With r2SCAN+rVV10, we obtain for α-GaF3(01-12) covered by orthorhombic Si2N2O(110) a work of separation of 1.86 J/m^2, a shortest distance across the interface of 1.67 Å and a dipole potential step across the interface of -2.25 eV.

Calculations on α-Tl(0001) covered by rhombohedral Bi(0001) with r2SCAN+rVV10 yield a work of separation of 0.64 J/m^2, a shortest distance across the interface of 3.17 Å and a work function difference (Bi minus Tl) of 0.60 eV.